hybrid DFT (HSE06) run on wurtzite GaN, Cd_Ga–Li_Ga pair (remark: the host may rearrange around Cd_Ga–Li_Ga(0)) finished: binding energy of the complex (neutral pair from neutral constituents, energy cost of separating the pair) = 1.05 eV